Computed values

Calculations on orthorhombic Pd3S (Cmcm) with r2SCAN yield a s11(0 K) of 8.27 1/TPa, a s22(0 K) of 7.11 1/TPa, a s33(0 K) of 20.0 1/TPa, a s12(0 K) of -2.24 1/TPa, a s13(0 K) of -5.95 1/TPa and a s23(0 K) of -4.67 1/TPa.

Calculations on orthorhombic MnNiSi (Pnma) with r2SCAN yield a s11(0 K) of 7.17 1/TPa, a s22(0 K) of 7.69 1/TPa, a s33(0 K) of 4.09 1/TPa, a s12(0 K) of -3.62 1/TPa, a s13(0 K) of -0.71 1/TPa and a s23(0 K) of -1.74 1/TPa.

Calculations on trigonal V2C (P-3m1) with r2SCAN yield a sum of the elastic compliance constants s11 and s12 at 0 K of 1.82 1/TPa, a s13(0 K) of -0.40 1/TPa and a s33(0 K) of 2.30 1/TPa.

Calculations on defect chalcopyrite MnGa2Se4 with r2SCAN yield a sum of the elastic compliance constants s11 and s12 at 0 K of 22.3 1/TPa, a s13(0 K) of -12.2 1/TPa and a s33(0 K) of 30.5 1/TPa.

Calculations on orthorhombic Sn3GeO8 (Immm) with r2SCAN yield a s11(0 K) of 2.87 1/TPa, a s22(0 K) of 2.92 1/TPa, a s33(0 K) of 2.63 1/TPa, a s12(0 K) of -1.19 1/TPa, a s13(0 K) of -0.86 1/TPa and a s23(0 K) of 0.32 1/TPa.